Calculated properties

Crystal; Space group; Theory; G0W0 electron inelastic mean free path at 5 eV [nm]; τh at 2 eV (G₀W₀) [fs]; Hole λ_inel (2 eV, G₀W₀) [nm]
AgS; F4̄3m; G₀W₀@r²SCAN; 2.8; 1.4; 0.7